Calculated properties

Mn4Nb4As7 (#42) by DFT (PBE) (remark: another spin order may be lower) -> magnetic moment 2.88 μB/formula unit
TiGe2O6 (#15) by r2SCAN meta-GGA -> magnetic moment 0.00 μB/formula unit
Al2UC2 (#164) by r2SCAN meta-GGA -> magnetic moment 0.00 μB/formula unit
MgAu3Mn (#11) by r2SCAN meta-GGA (remark: another spin order may be lower) -> magnetic moment 4.31 μB/formula unit
YGa (Cmcm) by DFT (PBEsol) -> magnetic moment 0.00 μB/formula unit
MnTeF (P3m1) by HSE06 hybrid DFT (remark: not the ground state) -> magnetic moment 4.52 μB/formula unit
LuNiC2 (Amm2) by r2SCAN meta-GGA -> magnetic moment 0.00 μB/formula unit
LiBS2 (#69) by r2SCAN meta-GGA -> magnetic moment 0.00 μB/formula unit
1T-TiTe2 (#164) by MS2 -> magnetic moment 0.00 μB/formula unit
SnInNa2 (#187) by r2SCAN+rVV10 -> magnetic moment 0.00 μB/formula unit
Ni5Pt6Mo (#71) by DFT (PBEsol) -> magnetic moment 2.19 μB/formula unit
FeRuSr2O6 (#123) by revPBE+U (remark: other calculations of this phase find no net moment) -> magnetic moment 7.78 μB/formula unit
Am2CoBaS5 (#140) by r2SCAN meta-GGA -> magnetic moment 9.0 μB/formula unit
Li2CrO2 (P-3m1) by r2SCAN+SOC (remark: not the ground state) -> magnetic moment 2.94 μB/formula unit
HgAg2SiTe3S (#8) by r2SCAN+rVV10 -> magnetic moment 0.00 μB/formula unit
W2FeB2 (P4/mbm) by r2SCAN meta-GGA -> magnetic moment 0.00 μB/formula unit
CuRhNd (#62) by r2SCAN meta-GGA (remark: 4f moments left out) -> magnetic moment 0.00 μB/formula unit
CsErS2 (R-3m) by DFT (PBEsol) (remark: other calculations of this phase find no net moment) -> magnetic moment 3.00 μB/formula unit
EuSrBr2F2 (#99) by r2SCAN+rVV10 -> magnetic moment 7.00 μB/formula unit
NiP (Fm-3m) by DFT (PBE) -> magnetic moment 0.00 μB/formula unit
MoVSTe3 (#156) by HSEsol (remark: another spin order may be lower) -> magnetic moment 1.00 μB/formula unit
B3PS2 (#160) by r2SCAN+rVV10 -> magnetic moment 0.00 μB/formula unit
ZrFeBiPbO6 (#44) by r2SCAN meta-GGA (remark: another spin order may be lower) -> magnetic moment 5.0 μB/formula unit
Ni3Pt (Fm-3m) by DFT (PBEsol) (remark: another spin order may be lower) -> magnetic moment 1.76 μB/formula unit